According to DFT (r2SCAN), tetragonal BaAu$_4$In$_2$ (space group I4/mcm) has a density of electronic states at ε$_F$ of 0.44 per eV per atom.

At the PET-MAD-S 1.6 (machine-learned potential) level, cubic NbRh$_3$B (space group Pm$\bar{3}$m) shows a G$_{VRH}$ of 95.53 GPa, a polycrystalline Young's modulus (Hill) of 251.5 GPa, a C11 of 437.7 GPa, a C12 of 123.5 GPa, a C44 of 67.67 GPa and a VRH Poisson's ratio of 0.316.

At the DFT-PBEsol level, tetragonal Sc$_4$PdAg$_3$ (space group P4/mmm) shows a bulk modulus B of 99 GPa.

At the DFT (r2SCAN) level, Ba3RhN3 (space group P63/m) shows a magnetisation μ$_{0M}$ of 0.039 T and a spin polarization ratio at the Fermi level of -27 %.

At the r2SCAN+U level, monoclinic RbVBP$_2$O$_8$(OH) (space group P2$_1$/c) shows a C44 of 28.4 GPa, a C55 of 31.7 GPa, a C66 of 53.0 GPa, a C15 of 17.7 GPa, a C25 of 18.2 GPa and a C35 of 13.7 GPa.

According to r2SCAN+rVV10 with HSE06 band edges, monolayer HfSe2 on Sn(100) (remark: this method failed a lab check: a barrier's change between two contacts, against spectra) has a Schottky barrier Φ$_n$ of 0.231 eV and a Schottky barrier Φ$_p$ of 0.905 eV.

At the PBEsol+DMFT level, a (110)-oriented surface of tetragonal PdNi$_3$ (space group P4/mmm) (5.5-Å-thick slab) shows a largest screened d-shell local moment in the paramagnetic phase of 0.818 μB, a largest equal-time local magnetic moment of any d shell of 1.048 μB and an effective mass enhancement of 7.036.

At the DFT (r2SCAN) level, a neutral Sc vacancy in Sc4TaRh5 (space group P4/mmm) (site 2g at 0 0 0.2, Sc-rich) shows a formation energy of 2.69 eV.